Computed values

Cu₃S₄Sb (space group P-43m)
functional: DFT-r2SCAN
conventional cell volume (8 atoms): 155.0 Å³

K2ZrCl4Br2 (space group I4/m)
functional: DFT-r2SCAN
unit cell volume (Z = 2): 541.3 Å³

Mo₂NbO₆Ti (space group R3)
functional: SevenNet-l3i5 (machine-learned potential)
remark: doubtful: it relaxed to a cell whose proportions differ from the given one's by over 8%
unit-cell volume (hexagonal axes, 30 atoms): 357.3 Å³

CaCuSn (space group P-62m)
functional: r²SCAN+D3(BJ)
volume of the conventional unit cell (9 atoms): 190.4 Å³
volume per atom: 21.16 Å³

F₆In₂KMo (space group Fm-3m)
functional: DFT-PBE
cell volume V (40 atoms): 773.9 Å³
volume per atom: 19.35 Å³

ordered RuGe₀.₇₅Sn₀.₂₅ (space group R3)
functional: DFT-PBEsol
volume of the unit cell (hexagonal axes): 355.5 Å³
number of atoms in the cell: 24

Ti₂Tl₃ (space group Fdd2)
functional: PET-OMat-S (machine-learned potential)
unit cell volume (40 atoms): 883.6 Å³

AuIn₂Na (space group Cmcm)
functional: DFT-r2SCAN
cell volume (Z = 4): 370.2 Å³

F₆Rb₂Si (space group Fm-3m)
functional: DFT-r2SCAN
unit-cell volume (Z = 4): 594.4 Å³

Al₃Sc₂Zn (space group R-3m)
functional: DFT-r2SCAN
volume of the conventional unit cell (hexagonal axes, 18 atoms): 316.4 Å³

Hf6Co15Ni8 (space group Fm-3m)
functional: DFT-PBE
unit cell volume: 1485 Å³
number of formula units Z: 4
volume per atom: 12.80 Å³

CaCuLa₂ (space group R-3m)
functional: MS-PBEl
unit cell volume (hexagonal axes, Z = 3): 418.3 Å³

ordered HgSe₀.₈Te₀.₂ (space group I-4m2)
functional: DFT-r2SCAN
volume of the unit cell: 616.5 Å³
number of atoms in the cell: 20

Pb4SnS5 (space group Immm)
functional: DFT-r2SCAN
unit-cell volume (20 atoms): 525.2 Å³

Zr4CN3 (space group Pm-3m)
functional: DFT (LDA)
unit-cell volume (8 atoms): 93.71 Å³

AgF₆U (space group P4₂/mcm)
functional: DFT-r2SCAN
cell volume (16 atoms): 255.0 Å³

HfO₈TiZr₂ (space group Cmm2)
functional: DFT (LDA)
volume of the conventional unit cell: 280.9 Å³
number of formula units Z: 2

La24Al7SbO48 (space group Cm)
functional: DFT-HSE06
volume of the unit cell: 2509 Å³
number of atoms in the cell: 160
volume per atom: 15.68 Å³

Cu₂MoNi₄Tl (space group I-4m2)
functional: DFT-r2SCAN
conventional cell volume: 441.6 Å³
number of atoms in the cell: 32
volume per atom: 13.80 Å³

In3Sb3SeTe2S6 (space group Cm)
functional: MACE-MPA-0+D3(BJ) (machine-learned potential)
volume of the conventional unit cell: 753.8 Å³
number of formula units Z: 2

MoS₅TeW₂ (space group P3m1)
functional: rVV10
conventional cell volume: 177.7 Å³
number of atoms in the cell: 9

rock salt OTa
functional: DFT-HSE06
cell volume V (Z = 4): 87.81 Å³

GaInS₃ (space group C2/m)
functional: PET-OMat-S (machine-learned potential)
unit cell volume (Z = 4): 452.6 Å³

SiGe (space group Imm2)
functional: Tersoff (force field)
volume of the conventional unit cell (12 atoms): 255.3 Å³

CoNiO₆Ti₂ (space group R3)
functional: DFT-PBEsol
cell volume V (hexagonal axes, 30 atoms): 297.6 Å³

ZnBi2O6 (space group P-31m)
functional: DFT-PBEsol
unit cell volume (9 atoms): 114.9 Å³

Rh2O3(II)-type Ga₂O₃
functional: DFT-r2SCAN
unit-cell volume (20 atoms): 187.6 Å³

AgInSTe (space group I2₁2₁2₁)
functional: r²SCAN+rVV10
volume of the unit cell: 454.2 Å³
number of formula units Z: 4
volume per atom: 28.39 Å³

rhombohedral Sb
functional: DFT-PBE
unit cell volume (hexagonal axes, 6 atoms): 190.8 Å³

Dy₂S₅Sn (space group Pbam)
functional: DFT-r2SCAN
volume of the conventional unit cell: 332.3 Å³
number of atoms in the cell: 16
volume per atom: 20.77 Å³

PdPtTe₄ (space group P2₁/c)
functional: DFT-PBE
volume of the conventional unit cell: 306.1 Å³
number of atoms in the cell: 12

Ag₂LaY (space group P4/mmm)
functional: DFT-r2SCAN
volume of the unit cell: 102.9 Å³
number of formula units Z: 1